First-principles data

| compound | symmetry | method | result |
|---|---|---|---|
| MgCO3·5H2O | P-1, triclinic | r²SCAN+rVV10 | unit cell volume 301.6 Å³; number of atoms in the cell 40 |
| Pb2Nb2O3(SeO3)4 | C2/c, monoclinic | HSE06+D3 | unit cell volume 1401 Å³; number of atoms in the cell 92; volume per atom 15.23 Å³ |
| YCd2PO6 | R-3, rhombohedral | r²SCAN+rVV10 | unit cell volume (hexagonal axes, 30 atoms) 333.2 Å³ |
| ZrO2 | P-62m, hexagonal | DFT-r2SCAN | unit cell volume (9 atoms) 89.91 Å³; volume per atom 9.990 Å³ |
| Hf2VW | Fm-3m, cubic | PET-OMat-S (machine-learned potential) | unit cell volume 297.0 Å³; number of formula units Z 4; volume per atom 18.56 Å³ |
| BAlN2 | R-3m, rhombohedral | DFT-PBEsol | unit cell volume (hexagonal axes, Z = 3) 81.34 Å³; volume per atom 6.779 Å³ |
| wurtzite InAs | P6_3mc, hexagonal | DFT-r2SCAN | unit cell volume 113.9 Å³; number of formula units Z 2 |
| Hg2Cd3SeS4 | Imm2, orthorhombic | DFT-r2SCAN | unit cell volume 525.8 Å³; number of atoms in the cell 20 |
| AuCu2Sn3 | P-3m1 | PET-MAD-S 1.6 (machine-learned potential) | unit cell volume (Z = 2) 240.5 Å³ |
| ZrTaGa2 | Pnma, orthorhombic | DFT-r2SCAN | unit cell volume 284.2 Å³; number of atoms in the cell 16; volume per atom 17.76 Å³ |
| In5GaPSb4As | Cm | DFT-PBE | unit cell volume (24 atoms) 776.9 Å³ |
| rock-salt CdS | - | DFT-PBEsol | unit cell volume 158.9 Å³; number of formula units Z 4 |
| Nb3RuN4 | P-3m1 | DFT-HSE06 | unit cell volume 83.31 Å³; number of atoms in the cell 8; volume per atom 10.41 Å³ |
| InAlTe3 | Cc, monoclinic | r²SCAN+SOC | unit cell volume (20 atoms) 701.1 Å³ |
| Mg4Pd15Sb | P4/mmm, tetragonal | DFT-r2SCAN | unit cell volume 308.0 Å³; number of formula units Z 1 |
| Li2Ni5MnO8 | Immm, orthorhombic | r²SCAN+U | unit cell volume (32 atoms) 285.8 Å³; volume per atom 8.930 Å³ |